Calculated properties

Task: estimate the DFT (r2SCAN) result for monoclinic aluminum niobate in C2/m.
Answer: vibrational free energy (50 K) 80 meV/atom, vibrational free energy (100 K) 79 meV/atom, vibrational free energy (200 K) 73 meV/atom, vibrational free energy (298 K) 61 meV/atom, vibrational free energy (600 K) -11 meV/atom and vibrational free energy (1000 K) -159 meV/atom

Q: What does DFT (r2SCAN) give for PtAg2Au2 in P-1?
A: The calculated band gap with spin-orbit coupling is 0.00 eV.

Task: estimate the DFT (r2SCAN) result for a crystalline Ta3HfN4 electrode on ZrO2, with 4.5 interfacial O atoms per nm² (remark: a learned potential made the glass; this method failed its lab check).
Answer: effective work function 4.105 eV

Q: What does r2SCAN+rVV10 give for Bi2PdHfSe6 in P21/m?
A: The net magnetic moment is 0.00 μB per atom.

Q: What does r2SCAN+U shifted to the HSE06 gap give for Ni(BF4)F in C2/c?
A: The refractive index at long wavelengths is 1.41, the electronic permittivity is 2.00, the refractive index at 589 nm is 1.42, the birefringence at long wavelengths is 0.026, the birefringence at 589 nm is 0.028 and the Abbe number is 97.

Task: estimate the r2SCANh result for Sc16Mo7PoO48 in Fmmm.
Answer: formation energy -2.98 eV per atom

Task: estimate the r2SCAN+rVV10 result for Cs2Pb2SeS2 in C2/m.
Answer: field gradient Vzz (Cs) -7.09 ×10²¹ V/m², field gradient's asymmetry (Cs) 0.52, quadrupole coupling size (Cs) 0.588 MHz, highest NQR line (Cs) 0.123 MHz, field gradient Vzz (Pb) -7.92 ×10²¹ V/m² and field gradient's asymmetry (Pb) 0.69

Q: What does r2SCAN + SOC give for holes in CdGeN2 in Pna21?
A: The Seebeck coefficient at 300 K (doping 1e+18 per cm³) is 714 μV/K, the Seebeck coefficient at 300 K (doping 1e+19 per cm³) is 516 μV/K, the Seebeck coefficient at 300 K (doping 1e+20 per cm³) is 322 μV/K and the Seebeck coefficient at 300 K (doping 1e+21 per cm³) is 151 μV/K.

Task: estimate the hybrid DFT (HSE06) result for C10H12N2O4Zn in P2/c.
Answer: calculated least direct gap 4.68 eV and calculated band gap with spin-orbit coupling 4.66 eV

Q: What does PBEsol+SOC give for cobalt orthovanadate in P-1?
A: The net magnetic moment is 0.69 μB per atom.

Task: estimate the DFT (r2SCAN) result for ZnIr2S4 in Fd-3m.
Answer: static dielectric constant 11.7

Task: estimate the DFT (r2SCAN) result for TbWB4 in Pbam.
Answer: elastic constant (C11) 510 GPa, elastic constant (C12) 84.9 GPa, elastic constant (C13) 106 GPa, elastic constant (C22) 506 GPa, elastic constant (C23) 115 GPa and elastic constant (C33) 447 GPa

Task: estimate the DFT (r2SCAN) result for Hf2IrN2 in I4/mmm.
Answer: formation energy -1.60 eV per atom

Q: What does r2SCAN+rVV10 give for MoGaAl in Amm2?
A: The calculated band gap is 0.00 eV.

Task: estimate the DD-RSH-CAM with spin-orbit coupling result for rubidium fluoride in P63/mmc.
Answer: calculated band gap 11.34 eV
Experimentally, RbF (phase not stated) has a band gap of 10.3 eV (single crystal, direct).

Q: What does DFT (r2SCAN) give for PbAl2Se2S2 in Cccm?
A: The r2SCAN gap without the coupling is 2.67 eV.